First-principles data

HSE06 + spin-orbit coupling run on InGaP (In fraction 0.3125)/GaAsP (P fraction 0.375), (001) orientation, at the in-plane lattice constant of Al0.6875Ga0.3125P finished: conduction band step from the first layer to the second layer = 0.063 eV, valence band step from the second layer to the first layer = -0.320 eV, calculated energy gap of the first layer = 2.016 eV, calculated energy gap of the second layer = 1.759 eV
DFT (r2SCAN) run on V3CAs (Cmcm, No. 63) finished: K0 = 201 GPa
r²SCAN+rVV10 run on Pd(111)–phosphorene monolayer interface finished: unrelaxed work of separation W_sep = 2.841 J/m2, interface distance d = 1.961 Å, WF of the contact = 5.353 eV, vacuum level (VL) shift due to the added sheet = -0.774 eV
DFT (r2SCAN) run on W2MnB2 (Immm) finished: real part of the dielectric function at 633 nm = 1.2, dielectric loss factor ε″ at 633 nm wavelength = 26